Computed values

yttrium molybdenum nitride (YMo<sub>2</sub>N<sub>3</sub>) [P-3] was studied in PET-MAD, harmonic, on a structure that the potential relaxed and DFT didn't, where its ω<sub>upper</sub>/ω<sub>lower</sub> of the lowest phonon gap (MLIP, 1 if none) equals 1.38, its ZPE (MLIP) equals 70.3 meV per atom and its vibrational entropy at 298 K by a learned potential equals 105.0 J/(mol K).
Zn<sub>4</sub>Se<sub>3</sub>O<sub>13</sub> [F-43c] was studied in a learned potential, harmonic, on a structure that the potential relaxed and DFT didn't, where its ω<sub>upper</sub>/ω<sub>lower</sub> of the lowest phonon gap (MLIP, 1 if none) equals 1.12, its ZPE (MLIP) equals 73.9 meV per atom and its vibrational entropy at 298 K by a learned potential equals 456 J/(mol K).
MnHf15O32 [P1] was studied in a learned potential, harmonic, on a structure that the potential relaxed and DFT didn't, where its ω<sub>upper</sub>/ω<sub>lower</sub> of the lowest phonon gap (MLIP, 1 if none) equals 1, its ZPE (MLIP) equals 70.3 meV per atom and its vibrational entropy at 298 K by a learned potential equals 878 J/(mol K).
FeGaB [P-6m2] was studied in PET-OMat, harmonic, on a structure that the potential relaxed and DFT didn't, where its ω<sub>upper</sub>/ω<sub>lower</sub> of the lowest phonon gap (MLIP, 1 if none) equals 1.1, its ZPE (MLIP) equals 61.5 meV per atom and its vibrational entropy at 298 K by a learned potential equals 71.1 J/(mol K).
Ag<sub>2</sub>HfGeO<sub>5</sub> [Pnma] was studied in PET-MAD, harmonic, on a structure that the potential relaxed and DFT didn't, where its ω<sub>upper</sub>/ω<sub>lower</sub> of the lowest phonon gap (MLIP, 1 if none) equals 1, its ZPE (MLIP) equals 63.4 meV per atom and its vibrational entropy at 298 K by a learned potential equals 201.6 J/(mol K).
Within PET-MAD, harmonic, on a structure that the potential relaxed and DFT didn't, La2SnO5 [C2/m] is found to have an ω<sub>upper</sub>/ω<sub>lower</sub> of the lowest phonon gap (MLIP, 1 if none) of 1, a ZPE (MLIP) of 54.8 meV per atom and a vibrational entropy at 298 K by a learned potential of 182.4 J/(mol K).
Within PET-MAD, harmonic, on a structure that the potential relaxed and DFT didn't, strontium ruthenium silicide (SrRu<sub>2</sub>Si) [Cmcm] is found to have an ω<sub>upper</sub>/ω<sub>lower</sub> of the lowest phonon gap (MLIP, 1 if none) of 1.18, a ZPE (MLIP) of 34.1 meV per atom and a vibrational entropy at 298 K by a learned potential of 125.6 J/(mol K).
BaMnSbSe<sub>4</sub> [Pnnm] was studied in PET-OMat, harmonic, on a structure that the potential relaxed and DFT didn't, where its ω<sub>upper</sub>/ω<sub>lower</sub> of the lowest phonon gap (MLIP, 1 if none) equals 1.19, its ZPE (MLIP) equals 20.9 meV per atom and its vibrational entropy at 298 K by a learned potential equals 317.1 J/(mol K).
TeS<sub>2</sub>O<sub>8</sub> [C2/c] was studied in a learned potential, harmonic, on a structure that the potential relaxed and DFT didn't, where its ω<sub>upper</sub>/ω<sub>lower</sub> of the lowest phonon gap (MLIP, 1 if none) equals 1.16, its ZPE (MLIP) equals 94.8 meV per atom and its vibrational entropy at 298 K by a learned potential equals 205 J/(mol K).
Within PET-MAD, harmonic, on a structure that the potential relaxed and DFT didn't, Ni3RuSb3 [P21] is found to have an ω<sub>upper</sub>/ω<sub>lower</sub> of the lowest phonon gap (MLIP, 1 if none) of 1, a ZPE (MLIP) of 27.3 meV per atom and a vibrational entropy at 298 K by a learned potential of 254.1 J/(mol K).
magnesium neptunium ruthenium oxide (MgNpRuO<sub>6</sub>) [P-1] was studied in PET-OMat, harmonic, on a structure that the potential relaxed and DFT didn't, where its ω<sub>upper</sub>/ω<sub>lower</sub> of the lowest phonon gap (MLIP, 1 if none) equals 1.03, its ZPE (MLIP) equals 64.4 meV per atom and its vibrational entropy at 298 K by a learned potential equals 171.9 J/(mol K).
lead manganese zirconium oxide (PbMnZrO<sub>5</sub>) [R-3] was studied in PET-OMat, harmonic, on a structure that the potential relaxed and DFT didn't, where its ω<sub>upper</sub>/ω<sub>lower</sub> of the lowest phonon gap (MLIP, 1 if none) equals 1.02, its ZPE (MLIP) equals 58.3 meV per atom and its vibrational entropy at 298 K by a learned potential equals 190.4 J/(mol K).
Hf<sub>2</sub>ZrGeO<sub>8</sub> [I-42m] was studied in a learned potential, harmonic, on a structure that the potential relaxed and DFT didn't, where its ω<sub>upper</sub>/ω<sub>lower</sub> of the lowest phonon gap (MLIP, 1 if none) equals 1.02, its ZPE (MLIP) equals 74.4 meV per atom and its vibrational entropy at 298 K by a learned potential equals 210 J/(mol K).
Within a learned potential, harmonic, on a structure that the potential relaxed and DFT didn't, Zr<sub>3</sub>Ru intermetallic [P4/mmm] is found to have an ω<sub>upper</sub>/ω<sub>lower</sub> of the lowest phonon gap (MLIP, 1 if none) of 1, a ZPE (MLIP) of 28.0 meV per atom and a vibrational entropy at 298 K by a learned potential of 138.4 J/(mol K).
Within a learned potential, harmonic, on a structure that the potential relaxed and DFT didn't, orthorhombic dysprosium cobalt silicide DyCo3Si2 [Imma, orthorhombic] is found to have an ω<sub>upper</sub>/ω<sub>lower</sub> of the lowest phonon gap (MLIP, 1 if none) of 1.04, a ZPE (MLIP) of 45.6 meV per atom and a vibrational entropy at 298 K by a learned potential of 154.2 J/(mol K).
strontium ruthenium oxide (SrRu<sub>2</sub>O<sub>4</sub>) [I4<sub>1</sub>/amd] was studied in PET-MAD, harmonic, on a structure that the potential relaxed and DFT didn't, where its ω<sub>upper</sub>/ω<sub>lower</sub> of the lowest phonon gap (MLIP, 1 if none) equals 1.04, its ZPE (MLIP) equals 59.8 meV per atom and its vibrational entropy at 298 K by a learned potential equals 151.2 J/(mol K).
Within a learned potential, harmonic, on a structure that the potential relaxed and DFT didn't, Lu<sub>5</sub>SbTe<sub>5</sub> [C2/m] is found to have an ω<sub>upper</sub>/ω<sub>lower</sub> of the lowest phonon gap (MLIP, 1 if none) of 1, a ZPE (MLIP) of 19.5 meV per atom and a vibrational entropy at 298 K by a learned potential of 494 J/(mol K).
strontium lanthanum zirconium nitride (SrLa<sub>8</sub>Zr<sub>7</sub>N<sub>16</sub>) [P-1] was studied in a learned potential, harmonic, on a structure that the potential relaxed and DFT didn't, where its ω<sub>upper</sub>/ω<sub>lower</sub> of the lowest phonon gap (MLIP, 1 if none) equals 1.2, its ZPE (MLIP) equals 53.3 meV per atom and its vibrational entropy at 298 K by a learned potential equals 726 J/(mol K).
Y<sub>2</sub>Te<sub>2</sub>S [Cmcm] was studied in PET-MAD, harmonic, on a structure that the potential relaxed and DFT didn't, where its ω<sub>upper</sub>/ω<sub>lower</sub> of the lowest phonon gap (MLIP, 1 if none) equals 1, its ZPE (MLIP) equals 25.1 meV per atom and its vibrational entropy at 298 K by a learned potential equals 195.0 J/(mol K).
Within a learned potential, harmonic, on a structure that the potential relaxed and DFT didn't, lithium iron niobium oxide (Li<sub>24</sub>FeNb<sub>7</sub>O<sub>32</sub>) [R3m] (element: Fe) is found to have an ω<sub>upper</sub>/ω<sub>lower</sub> of the lowest phonon gap (MLIP, 1 if none) of 1.08, a ZPE (MLIP) of 72.5 meV per atom, a vibrational entropy at 298 K by a learned potential of 1005 J/(mol K) and an average vibrational frequency of Fe from a machine-learning potential of 345 cm^-1.
Within a learned potential, harmonic, on a structure that the potential relaxed and DFT didn't, Zr<sub>5</sub>Si<sub>3</sub>B [P6<sub>3</sub>/mcm] is found to have an ω<sub>upper</sub>/ω<sub>lower</sub> of the lowest phonon gap (MLIP, 1 if none) of 1.04, a ZPE (MLIP) of 45.9 meV per atom and a vibrational entropy at 298 K by a learned potential of 225.9 J/(mol K).
Within PET-MAD, harmonic, on a structure that the potential relaxed and DFT didn't, Hf<sub>2</sub>CO<sub>2</sub> [P2<sub>1</sub>/m] is found to have an ω<sub>upper</sub>/ω<sub>lower</sub> of the lowest phonon gap (MLIP, 1 if none) of 1.12, a ZPE (MLIP) of 66.8 meV per atom and a vibrational entropy at 298 K by a learned potential of 99.5 J/(mol K).
Within PET-MAD, harmonic, on a structure that the potential relaxed and DFT didn't, yttrium sulfide (Y<sub>3</sub>S<sub>5</sub>) [P2<sub>1</sub>] is found to have an ω<sub>upper</sub>/ω<sub>lower</sub> of the lowest phonon gap (MLIP, 1 if none) of 1.15, a ZPE (MLIP) of 37.0 meV per atom and a vibrational entropy at 298 K by a learned potential of 237.6 J/(mol K).
Within PET-MAD, harmonic, on a structure that the potential relaxed and DFT didn't, ScTa6Ge [Cmcm] is found to have an ω<sub>upper</sub>/ω<sub>lower</sub> of the lowest phonon gap (MLIP, 1 if none) of 1, a ZPE (MLIP) of 23.7 meV per atom and a vibrational entropy at 298 K by a learned potential of 312.0 J/(mol K).